We ran r2SCAN+rVV10 on ScGe$_{2}$(010) [Cmcm] covered by MnPt(110) [P4/mmm] and found that its interfacial work of separation is 3.72 J/m^2, its smallest cross-interface atomic separation is 2.66 Å and its contact potential difference Φ(MnPt) − Φ(ScGe$_{2}$) is -0.521 eV.
We ran r2SCAN+rVV10 on ThN(111) [Fm-3m] covered by MoO$_{2}$(010) [P2$_{1}$/c] and found that its interfacial work of separation is 3.45 J/m^2, its smallest cross-interface atomic separation is 2.14 Å and its contact potential difference Φ(MoO$_{2}$) − Φ(ThN) is 2.40 eV.